Calculated properties

VFeCoIr in #47 | r2SCAN | reflectance (λ = 450 nm): 66 % | reflectance (λ = 550 nm): 69 % | reflectance (λ = 633 nm): 65 % | reflectance (λ = 650 nm): 64 %
CaTiIr$_2$Ga in #119 | r2SCAN | reflectance (λ = 450 nm): 53 % | reflectance (λ = 550 nm): 48 % | reflectance (λ = 633 nm): 47 % | reflectance (λ = 650 nm): 49 %
ZrFePt₂ in P4/mmm, tetragonal | r2SCAN | reflectance (λ = 450 nm): 59 % | reflectance (λ = 550 nm): 58 % | reflectance (λ = 633 nm): 58 % | reflectance (λ = 650 nm): 58 %
molybdenum phosphide in #109 | r2SCAN | reflectance (λ = 450 nm): 49 % | reflectance (λ = 550 nm): 49 % | reflectance (λ = 633 nm): 48 % | reflectance (λ = 650 nm): 47 %
LaRuAl in #62 | r2SCAN | reflectance (λ = 450 nm): 59 % | reflectance (λ = 550 nm): 59 % | reflectance (λ = 633 nm): 60 % | reflectance (λ = 650 nm): 60 %
LaNi$_5$Si$_3$ in #63 | r2SCAN | reflectance (λ = 450 nm): 46 % | reflectance (λ = 550 nm): 53 % | reflectance (λ = 633 nm): 55 % | reflectance (λ = 650 nm): 55 %
HfPd9Sn2 in P4/mmm | r2SCAN | reflectance (λ = 450 nm): 60 % | reflectance (λ = 550 nm): 62 % | reflectance (λ = 633 nm): 60 % | reflectance (λ = 650 nm): 61 %
cobalt monoboride in #141 | r2SCAN | reflectance (λ = 450 nm): 48 % | reflectance (λ = 550 nm): 61 % | reflectance (λ = 633 nm): 61 % | reflectance (λ = 650 nm): 60 %